{"formula": "Co3 Mo2 Pt1", "sg": "P-6m2", "xc": "EAM (force field)", "volume of the conventional unit cell [Å³]": 80.14, "number of formula units Z": 1, "volume per atom [Å³]": 13.36}
{"formula": "ErFe6Ge6", "sg": "P6/mmm", "xc": "DFT (PBE)", "volume of the conventional unit cell [Å³]": 182.5, "number of formula units Z": 1}
{"formula": "N4 S3 Se1 Sr10", "sg": "P1", "xc": "HSE03", "volume of the conventional unit cell (18 atoms) [Å³]": 457.7, "volume per atom [Å³]": 25.43}
{"formula": "Al2 As2 In1 Sb1", "sg": "Cm", "xc": "PET-OMat-S+D3(BJ) (machine-learned potential)", "volume of the conventional unit cell [Å³]": 316.9, "number of atoms in the cell": 12}
{"formula": "F6 Ra2 V1", "sg": "P2_1/c", "xc": "r2SCAN+U", "volume of the conventional unit cell [Å³]": 331.4, "number of atoms in the cell": 18}
{"formula": "Ag2 Cl1 I1", "sg": "P3m1", "xc": "DFT-LDA", "volume of the conventional unit cell [Å³]": 111.9, "number of atoms in the cell": 4, "volume per atom [Å³]": 27.98}
{"formula": "O11 Pb9 Ti1", "sg": "P4", "xc": "r2SCAN+rVV10", "volume of the conventional unit cell [Å³]": 380.5, "number of atoms in the cell": 21}
{"formula": "Mo1 O6 Sr3", "sg": "P2_1/c", "xc": "HSE06 hybrid DFT", "volume of the conventional unit cell (Z = 2) [Å³]": 292.2}